HSE06 gives the CdHg₄SSe₄ (0 1 0) surface (space group #44) (8.6 Å film) a theoretical minimum direct band gap of 1.403 eV.
DD-r2SCANH gives BeHg₃TeS₃ (space group #160) (-0.8% uniaxial strain along [1-100]) a theoretical minimum direct band gap of 1.339 eV.
r2SCAN predicts that the (001) surface of Sr2Pb (space group Pnma) (20.2 Å film) (remark: doubtful: the gap is so narrow that the bands may be crossed or inverted) has a theoretical minimum direct band gap of 0.113 eV.
HSE06 predicts that TlIBr₆ (space group #166) has a theoretical minimum direct band gap of 2.131 eV.
HSE06 predicts that HgInAsSe (space group #160) has a theoretical minimum direct band gap of 0.191 eV.
HSE06 gives SnCd₂SSe₂ (space group #156) a theoretical minimum direct band gap of 1.194 eV.
HSEsol gives Cd₃As₂O₈ (space group #2) a theoretical minimum direct band gap of 3.610 eV, a direction-averaged hole mass m_h (harmonic mean) of 1.452 mₑ, a G_H of 21.48 GPa, a Young's modulus (Voigt–Reuss–Hill average) of 57.59 GPa, a ν_H of 0.341 and a longitudinal wave speed c_L in a polycrystal of 3.987 km s⁻¹.
HSE06+D3(BJ) gives H₂VO₃ (space group #15) (spins alternating (001) planes) a theoretical minimum direct band gap of 3.504 eV and a largest local spin magnetic moment μ_spin of 1.039 μ_B.
r2SCAN gives AlGa3P2As2 (space group R3m) a theoretical minimum direct band gap of 1.517 eV.
Measurements on unstrained BaTiO3 (P4mm) find a smallest direct gap of 3.05 eV (298 K, optical absorption). GW (G0W0@PBE) predicts that tetragonal barium metatitanate (-1.2% uniaxial strain along [110]) has a theoretical minimum direct band gap of 3.701 eV.
GLLB-SC predicts that Mg2HgZnS4 (space group Cm) has a theoretical minimum direct band gap of 2.637 eV.
As measured, P (A17, Cmce) at ambient pressure has a band gap of 0.3 eV. r2SCAN predicts that P (space group R-3m) (at 6 GPa) has a theoretical minimum direct band gap of 1.274 eV.
HSE06 gives ZrTiFe₂Ir₂Ga₂ (space group #115) a theoretical minimum direct band gap of 1.322 eV.
In the lab, unstrained MgTiO3 (geikielite, R-3) shows a band gap of 3.7 eV. HSE06 predicts that geikielite (MgTiO3) (space group R-3) (-4.5% uniaxial strain along [0001]) has a theoretical minimum direct band gap of 5.277 eV.
Experiment gives unstrained SnO2 (P42/mnm) a band gap of 3.6 eV (bulk). DSH gives rutile SnO2 (space group P42/mnm) (+1.2% uniaxial strain along [100]) a theoretical minimum direct band gap of 4.072 eV.
LDA predicts that Li₂TiCl₆ (space group #148) (on the lattice of Li2HfCl6) has a theoretical minimum direct band gap of 2.173 eV.
r2SCAN predicts that KCdGeO₃F (space group #187) has a theoretical minimum direct band gap of 1.523 eV.
Experiment gives SnO (P4/nmm) a smallest direct gap of 2.27 eV. mTASK predicts that SnO (tin(II) oxide) (space group #31) has a theoretical minimum direct band gap of 3.204 eV.
r2SCAN predicts that Rb2Na3Br5 (space group C2/m) (+1% uniaxial strain along [001], other dimensions held) has a theoretical minimum direct band gap of 4.654 eV.
HSE06+D3(BJ) gives AsOF (space group P21) a theoretical minimum direct band gap of 5.802 eV.
TASK predicts that Cs2Rb2KCuBi2 (space group R-3m) has a theoretical minimum direct band gap of 2.031 eV.
r2SCAN+rVV10 gives TiSn2S4Se2 (space group P-3m1) a theoretical minimum direct band gap of 0.588 eV.
LDA gives a sheet of Ge₂Si₁₀H₃ (with Br for the outermost H) a theoretical minimum direct band gap of 0.857 eV.
HSE06+D3(BJ) predicts that Ga7AlSe8 (space group P3m1) has a theoretical minimum direct band gap of 1.938 eV and a direction-averaged hole mass m_h (harmonic mean) of 0.318 mₑ.
HSE06 predicts that MgSO4 (space group Cmcm) has a theoretical minimum direct band gap of 7.828 eV.
HSE06 gives Pb₂CdSSe₂ (space group #107) (+1.6% biaxial strain in the (001) plane) a theoretical minimum direct band gap of 1.467 eV.
HSE06 predicts that ZnGa₆SnN₈ (space group #111) (on the lattice of ZnAl6SnN8) has a theoretical minimum direct band gap of 2.471 eV.
r2SCANh predicts that Sr₂ZnO₃ (space group #44) (on the lattice of Sr2CdO3) has a theoretical minimum direct band gap of 3.032 eV.
GW (G0W0@r2SCAN) gives a sheet of InSiTe₃ (+3% biaxial strain in its plane) a theoretical minimum direct band gap of 1.960 eV.
HISS predicts that Sr₂GeO₄ (strontium orthogermanate) (space group #70) has a theoretical minimum direct band gap of 6.255 eV.
r2SCAN gives Ca₂Zn₂OSe₂F₂ (space group #139) a theoretical minimum direct band gap of 3.118 eV.
HSE06 predicts that Ta₃Mn₃Ir₃Al₂Tl (space group #44) (-1.5% biaxial strain in the (001) plane) has a theoretical minimum direct band gap of 1.442 eV, a strain energy per atom of 8.673 meV atom⁻¹ and a ⟨σ_∥⟩ (tension positive) of -6.393 GPa.